monoclinic yttrium zirconium silicide Y<sub>4</sub>ZrSi [Cm] / r²SCAN / computed electronic band gap: 0.0 eV
LaCuO<sub>3</sub>(01-12) (R-3c) grown on BaTiO<sub>3</sub>(100) (Amm2), lattice match 2 / r2SCAN+rVV10 (remark: this method failed a lab check: work of separation) / work of separation: 3.04 J/m2
Y2Ti3Si4 [P21/c] / r²SCAN / Y 4d PDOS per atom integrated over occupied states: 2.3 / mean energy of the filled yttrium 4d states measured from the Fermi level: -2.39 eV / Ti 3d PDOS per atom integrated over occupied states: 2.9 / mean energy of the filled titanium 3d states measured from the Fermi level: -1.49 eV / Si 3p PDOS per atom integrated over occupied states: 3.1 / mean energy of the filled silicon 3p states measured from the Fermi level: -2.75 eV
tetragonal cadmium zinc tungsten arsenide CdZn<sub>2</sub>WAs<sub>4</sub> [I-42m], in the MgZn<sub>2</sub>WAs<sub>4</sub> lattice / r²SCAN / lowest optical-branch frequency at the BZ center (negative for an imaginary mode): 46.48 cm-1
triclinic intermetallic Mg<sub>2</sub>In<sub>4</sub>Bi<sub>3</sub> [P-1] / r2SCAN+rVV10 / plasma energy ħω_p: 4.72 eV / √⟨v_F²⟩: 7.77 ×10⁵ m/s / ρλ: 18.5 ×10⁻¹⁶ Ω m² / min. plasma freq.: 4.04 eV / highest plasma frequency ω<sub>p</sub> in any direction: 5.74 eV / ρ × λ (best axis): 13.6 ×10⁻¹⁶ Ω m²
monoclinic strontium zinc ruthenium oxide Sr<sub>6</sub>ZnRu<sub>2</sub>O<sub>12</sub> [C2/m] / r²SCAN / elastic constant C<sub>44</sub>: 64.9 GPa / elastic constant C<sub>55</sub>: 64.9 GPa / elastic constant C<sub>66</sub>: 71.9 GPa / elastic constant C<sub>15</sub>: -0.3 GPa / elastic constant C<sub>25</sub>: -0.7 GPa / elastic constant C<sub>35</sub>: 0.4 GPa
orthorhombic sodium gold antimonide Na<sub>2</sub>AuSb [Cmcm], substitutional Te on the Sb site (Te<sub>Sb</sub>) / HSE (remark: further charges may be stable) / (0/+1) charge transition level above the VBM: 0.67 eV / (0/+1) charge transition level below the CBM: 0.00 eV
rhombohedral potassium gallium bromide KGaBr<sub>4</sub> [R3c] / r2SCAN+rVV10 / Bader partial charge averaged over K sites: 0.87 e / Bader partial charge averaged over Ga sites: 1.40 e / Bader partial charge averaged over Br sites: -0.57 e